Simulation summary

formula & symmetry & case & theory & phonon-limited resistivity at 77 K from the Ziman formula (r2SCAN, including any spin-orbit correction) [uOhm cm] \\
\hline
Hf4 N3 & R$\bar{3}$m, No. 166 & spin-orbit: if heavy & the Boltzmann equation for a metal (r2SCAN, scaled by Ziman's formula, with PBEsol's spin-orbit correction) & 4.31 \\